Computed values

According to r2SCAN, LiYPo2 (R-3m) has a conventional cell volume (hexagonal axes, Z = 3) of 371.7 Å³. According to r2SCAN, Au1 Pd5 Zn6 (Cmmm) has a cell volume (Z = 2) of 340.8 Å³.